DFT results

- tetragonal InZnGaAl2 in I4mm, #107: PBEsol+D3 formation energy per atom 0.06 eV/atom
- orthorhombic YPdSn3 in Cmmm, #65: DFT (r2SCAN) formation energy per atom -0.54 eV/atom
- orthorhombic GeO in Pmn2_1, #31, two-dimensional structure, layer number N = 1: hybrid DFT (HSE06) (remark: doubtful: it includes the strain energy of another functional's geometry) formation energy per atom -1.08 eV/atom
- tetragonal VPt4 in I4/m, #87: DFT (r2SCAN) formation energy per atom -0.39 eV/atom
- tetragonal Nb2VB2 in P4/mbm, #127: DFT (r2SCAN) formation energy per atom -0.77 eV/atom
- triclinic TlZrPS5 in P-1, #2: r²SCAN+rVV10 formation energy per atom -0.94 eV/atom
- monoclinic Cu(CO)(HSO4) in P2_1/c, #14: r²SCAN+rVV10 formation energy per atom -1.06 eV/atom
- monoclinic LiCu2Mn6Te9 in Cm, #8: DFT (PBEsol) formation energy per atom 0.01 eV/atom
- Ba8Au3 in R-3: DFT (r2SCAN) formation energy per atom -0.43 eV/atom
- orthorhombic Ca2Al3 in Fdd2, #43: vdW-DF3-opt2 formation energy per atom -0.28 eV/atom
- hexagonal Tc8BC in P-6m2, #187: DFT (PBEsol) formation energy per atom -0.08 eV/atom
- tetragonal Ti2Pt2NiCuAl2 in P-4m2, #115: hybrid DFT (HSE06) formation energy per atom -0.86 eV/atom
- monoclinic Li3YI6 in C2, #5: r²SCAN+rVV10 formation energy per atom -1.47 eV/atom
- rhombohedral K2Mg(CO3)2 in R-3m, #166: revPBE formation energy per atom -1.77 eV/atom
- Ti2MoGa in P4/mmm: DFT (r2SCAN) formation energy per atom -0.41 eV/atom
- orthorhombic In3P2As in Imm2, #44: DFT (PBEsol) formation energy per atom -0.20 eV/atom